Calculated properties

Compound  Space group  Method  Result
GeSi2P4  P-42m  r2SCAN meta-GGA  cell volume 134.9 Å³; number of atoms in the cell 7; volume per atom 19.27 Å³
LuTaN2O  #14  MACE-MPA-0 (machine-learned potential)  volume of the conventional unit cell 250.4 Å³; number of formula units Z 4; volume per atom 12.52 Å³